Computed values

compound & symmetry & method & result \\
\hline
BaSbO₃ & R3 & r2SCAN+D4 & volume of the unit cell (hexagonal axes) 511.0 Å³; number of atoms in the cell 30; volume per atom 17.03 Å³ \\
Be₂SiO₄ (beryllium silicate) & R3̄ & LAK & cell volume (hexagonal axes, 126 atoms) 1119 Å³; volume per atom 8.880 Å³ \\
PtNiSi & P3m1 & DFT-PBE & unit cell volume 82.48 Å³; number of formula units Z 2 \\
ordered Hf₀.₅Ti₀.₅W₂ & F4̄3m & DFT (r2SCAN) & unit-cell volume 424.4 Å³; number of atoms in the cell 24; volume per atom 17.68 Å³ \\
FeIn₃₁Sn₁₆Se₁₆ & P2 & r2SCAN+rVV10 & cell volume V (Z = 1) 2065 Å³; volume per atom 32.26 Å³ \\
InGa₃Sb₂As₂ & R3m & DFT (LDA) & cell volume V (hexagonal axes) 632.9 Å³; number of atoms in the cell 24 \\
Mg4Te3SO16 & P-43m & DFT (r2SCAN) & unit cell volume (Z = 1) 585.7 Å³ \\
PbTe (lead telluride) & P6₃/mmc & DFT-PBE & cell volume V (4 atoms) 143.1 Å³ \\
CaLa₂ZrO₆ & P2₁/c & hybrid DFT (HSE06) & conventional cell volume (Z = 2) 290.8 Å³ \\
MgSiN₂ (magnesium silicon nitride) & R3̄m & DFT-PBEsol & volume of the unit cell (hexagonal axes) 101.2 Å³; number of atoms in the cell 12 \\
ScTa₂In₄ & I4/mmm & DFT (r2SCAN) & unit cell volume (Z = 2) 295.4 Å³; volume per atom 21.10 Å³ \\
Pb2CdO2Cl2 & C2/m & r2SCAN+rVV10 & cell volume V (Z = 2) 299.3 Å³ \\